{"formula": "monoclinic Cd1 S2 Se1 Zn2", "sg": "Cc, no. 9", "xc": "HSE12", "highest Γ-point phonon frequency of the simulation cell [cm⁻¹]": 315.6, "ΔE_mix vs. Cc CdZn₂Se₃ and Cc CdZn₂S₃ [meV per atom]": 4.581}
{"formula": "monoclinic As1 Br2 Cd2 Sb1", "sg": "Pm, no. 6", "xc": "optB88-vdW", "highest Γ-point phonon frequency of the simulation cell [cm⁻¹]": 218.4}